{"compound": "Hf3VSe8", "space_group": "R-3m, rhombohedral", "method": "r2SCAN+rVV10", "energy above hull (E_hull) [meV atom⁻¹]": 51, "crystal binding energy relative to isolated atoms [eV per atom]": 5.21, "N(EF) [per eV per atom]": 0.26, "γ_bare [mJ/(mol K²)]": 7.4, "D_calc [g/cm³]": 6.80, "energy of formation including the spin-orbit interaction [eV per atom]": -1.324}
{"compound": "Ba2Pd6GeBi", "space_group": "C2/m, monoclinic", "method": "r2SCAN", "energy above hull (E_hull) [meV atom⁻¹]": 33, "crystal binding energy relative to isolated atoms [eV per atom]": 4.08, "N(EF) [per eV per atom]": 0.42, "γ_bare [mJ/(mol K²)]": 9.8, "D_calc [g/cm³]": 8.42, "energy of formation including the spin-orbit interaction [eV per atom]": -0.584}
{"compound": "SrCaCuGe2Si", "space_group": "Fmmm", "method": "r2SCAN", "energy above hull (E_hull) [meV atom⁻¹]": 27, "crystal binding energy relative to isolated atoms [eV per atom]": 3.94, "N(EF) [per eV per atom]": 0.15, "γ_bare [mJ/(mol K²)]": 2.10, "D_calc [g/cm³]": 4.53}
{"compound": "CoSn6Sb", "space_group": "C2/m, monoclinic", "method": "r2SCAN", "energy above hull (E_hull) [meV atom⁻¹]": 158, "crystal binding energy relative to isolated atoms [eV per atom]": 3.22, "N(EF) [per eV per atom]": 0.36, "γ_bare [mJ/(mol K²)]": 6.72, "D_calc [g/cm³]": 6.64, "energy of formation including the spin-orbit interaction [eV per atom]": 0.135}
{"compound": "Ca4PtAg3", "space_group": "P4/mmm, tetragonal", "method": "r2SCAN", "energy above hull (E_hull) [meV atom⁻¹]": 35, "crystal binding energy relative to isolated atoms [eV per atom]": 3.28, "N(EF) [per eV per atom]": 0.60, "γ_bare [mJ/(mol K²)]": 11.28, "D_calc [g/cm³]": 5.91, "energy of formation including the spin-orbit interaction [eV per atom]": -0.439}
{"compound": "FeNi9Al2", "space_group": "P4/mmm", "method": "r2SCAN", "energy above hull (E_hull) [meV atom⁻¹]": 0.0, "crystal binding energy relative to isolated atoms [eV per atom]": 4.80, "N(EF) [per eV per atom]": 0.45, "γ_bare [mJ/(mol K²)]": 12.8, "D_calc [g/cm³]": 8.08}
{"compound": "RbTl4F12", "space_group": "Im-3m, cubic", "method": "r2SCAN", "energy above hull (E_hull) [meV atom⁻¹]": 67, "crystal binding energy relative to isolated atoms [eV per atom]": 3.25, "N(EF) [per eV per atom]": 0.07, "γ_bare [mJ/(mol K²)]": 2.5, "D_calc [g/cm³]": 5.51, "energy of formation including the spin-orbit interaction [eV per atom]": -2.061}
{"compound": "Ni2Zn", "space_group": "P-3m1", "method": "r2SCAN", "energy above hull (E_hull) [meV atom⁻¹]": 44, "crystal binding energy relative to isolated atoms [eV per atom]": 3.72, "N(EF) [per eV per atom]": 0.45, "γ_bare [mJ/(mol K²)]": 3.21, "D_calc [g/cm³]": 9.07}
{"compound": "CaLa3Pd4", "space_group": "Im-3m, cubic", "method": "r2SCAN", "energy above hull (E_hull) [meV atom⁻¹]": 47, "crystal binding energy relative to isolated atoms [eV per atom]": 4.55, "N(EF) [per eV per atom]": 0.61, "γ_bare [mJ/(mol K²)]": 11.52, "D_calc [g/cm³]": 7.67}
{"compound": "BaSrPd", "space_group": "F-43m", "method": "r2SCAN", "energy above hull (E_hull) [meV atom⁻¹]": 58, "crystal binding energy relative to isolated atoms [eV per atom]": 3.05, "N(EF) [per eV per atom]": 0.14, "γ_bare [mJ/(mol K²)]": 0.99, "D_calc [g/cm³]": 4.91}
{"compound": "Hf4Ir2In5", "space_group": "P2/m, monoclinic", "method": "r2SCAN", "energy above hull (E_hull) [meV atom⁻¹]": 29, "crystal binding energy relative to isolated atoms [eV per atom]": 5.24, "N(EF) [per eV per atom]": 0.35, "γ_bare [mJ/(mol K²)]": 9.1, "D_calc [g/cm³]": 12.07, "energy of formation including the spin-orbit interaction [eV per atom]": -0.548}
{"compound": "HfTiTa14", "space_group": "Cmmm, orthorhombic", "method": "r2SCAN", "energy above hull (E_hull) [meV atom⁻¹]": 58, "crystal binding energy relative to isolated atoms [eV per atom]": 7.60, "N(EF) [per eV per atom]": 1.36, "γ_bare [mJ/(mol K²)]": 51.5, "D_calc [g/cm³]": 15.74, "energy of formation including the spin-orbit interaction [eV per atom]": 0.046}
{"compound": "Y3PdAu2", "space_group": "P4/mmm, tetragonal", "method": "r2SCAN", "energy above hull (E_hull) [meV atom⁻¹]": 45, "crystal binding energy relative to isolated atoms [eV per atom]": 4.79, "N(EF) [per eV per atom]": 0.65, "γ_bare [mJ/(mol K²)]": 9.24, "D_calc [g/cm³]": 9.43, "energy of formation including the spin-orbit interaction [eV per atom]": -0.920}
{"compound": "Mo2Ru5SiB2", "space_group": "P4/mbm, tetragonal", "method": "r2SCAN", "energy above hull (E_hull) [meV atom⁻¹]": 0.0, "crystal binding energy relative to isolated atoms [eV per atom]": 6.40, "N(EF) [per eV per atom]": 0.50, "γ_bare [mJ/(mol K²)]": 11.7, "D_calc [g/cm³]": 10.23}
{"compound": "Zr4Fe2N", "space_group": "Fd-3m, cubic", "method": "r2SCAN", "energy above hull (E_hull) [meV atom⁻¹]": 55, "crystal binding energy relative to isolated atoms [eV per atom]": 5.89, "N(EF) [per eV per atom]": 0.72, "γ_bare [mJ/(mol K²)]": 11.97, "D_calc [g/cm³]": 7.08}
{"compound": "Pd2CuAu", "space_group": "Fm-3m, cubic", "method": "r2SCAN", "energy above hull (E_hull) [meV atom⁻¹]": 58, "crystal binding energy relative to isolated atoms [eV per atom]": 3.94, "N(EF) [per eV per atom]": 0.58, "γ_bare [mJ/(mol K²)]": 5.48, "D_calc [g/cm³]": 13.14, "energy of formation including the spin-orbit interaction [eV per atom]": -0.068}